DFT results

Calculations on SnCoSc3 (P63/mmc) with r²SCAN yield a reflectance (450 nm) of 56 %, a reflectance (550 nm) of 53 %, a reflectance (633 nm) of 52 % and a reflectance (650 nm) of 53 %.
With r²SCAN, we obtain for RuLaP (P213) a reflectance (450 nm) of 51 %, a reflectance (550 nm) of 56 %, a reflectance (633 nm) of 58 % and a reflectance (650 nm) of 59 %.
Calculations on MoW3 (R-3m) with r²SCAN yield a reflectance (450 nm) of 53 %, a reflectance (550 nm) of 57 %, a reflectance (633 nm) of 56 % and a reflectance (650 nm) of 55 %.
Calculations on Y2GeSe (R-3m) with r2SCAN+rVV10 yield a reflectance (450 nm) of 33 %, a reflectance (550 nm) of 33 %, a reflectance (633 nm) of 38 % and a reflectance (650 nm) of 39 %.
With r²SCAN, we obtain for Ga2Pd7Ba3 (R-3m) a reflectance (450 nm) of 50 %, a reflectance (550 nm) of 49 %, a reflectance (633 nm) of 50 % and a reflectance (650 nm) of 50 %.
Calculations on IrY2Ge (P21/m) with r²SCAN yield a reflectance (450 nm) of 43 %, a reflectance (550 nm) of 47 %, a reflectance (633 nm) of 51 % and a reflectance (650 nm) of 51 %.
Calculations on Ga2Mg6Sr (P4/mmm) with r²SCAN yield a reflectance (450 nm) of 73 %, a reflectance (550 nm) of 75 %, a reflectance (633 nm) of 72 % and a reflectance (650 nm) of 71 %.
Calculations on SnSc4GeC2 (P-6m2) with r²SCAN yield a reflectance (450 nm) of 45 %, a reflectance (550 nm) of 55 %, a reflectance (633 nm) of 57 % and a reflectance (650 nm) of 56 %.
Calculations on Mg5HfPd6 (Immm) with r²SCAN yield a reflectance (450 nm) of 52 %, a reflectance (550 nm) of 61 %, a reflectance (633 nm) of 64 % and a reflectance (650 nm) of 67 %.
With r²SCAN, we obtain for AgY2Ge2 (P4/mbm) a reflectance (450 nm) of 44 %, a reflectance (550 nm) of 42 %, a reflectance (633 nm) of 41 % and a reflectance (650 nm) of 40 %.
Calculations on Ga3Co4Sc (P4/mmm) with r²SCAN yield a reflectance (450 nm) of 47 %, a reflectance (550 nm) of 49 %, a reflectance (633 nm) of 49 % and a reflectance (650 nm) of 49 %.
With r²SCAN, we obtain for CoHfP (Pnma) a reflectance (450 nm) of 46 %, a reflectance (550 nm) of 49 %, a reflectance (633 nm) of 54 % and a reflectance (650 nm) of 55 %.
With r²SCAN, we obtain for Rh2NiMg6 (P42/mnm) a reflectance (450 nm) of 49 %, a reflectance (550 nm) of 52 %, a reflectance (633 nm) of 55 % and a reflectance (650 nm) of 56 %.
With r²SCAN, we obtain for Y3NiGa2Al3 (P-62m) a reflectance (450 nm) of 49 %, a reflectance (550 nm) of 51 %, a reflectance (633 nm) of 52 % and a reflectance (650 nm) of 52 %.
Calculations on CuPd3Y2Ge4 (P-4m2) with r²SCAN yield a reflectance (450 nm) of 42 %, a reflectance (550 nm) of 44 %, a reflectance (633 nm) of 60 % and a reflectance (650 nm) of 62 %.
Calculations on Co2MgB6 (Immm) with r²SCAN yield a reflectance (450 nm) of 38 %, a reflectance (550 nm) of 45 %, a reflectance (633 nm) of 53 % and a reflectance (650 nm) of 54 %.